compound & space group & case & method & remark & solution energy referenced to the solute chemical potential at saturation [eV] & ΔV [Å³ per solute atom] \\
\hline
SrPdIn2 & Cmcm & dilute Au solute & DFT (r2SCAN) & it replaces Pd & 0.07 & 4.7 \\
delta-dinickel silicide & - & dilute Sb impurity & DFT (r2SCAN) & it replaces Si & 1.26 & 9.8 \\
Al9 Co2 & No. 14 & dilute Sn impurity & DFT (r2SCAN) & it replaces Al & 0.74 & 6.2 \\
Ni1 Pt3 & No. 123 & dilute Si impurity & DFT (r2SCAN) & it replaces Ni & 0.44 & 0.2 \\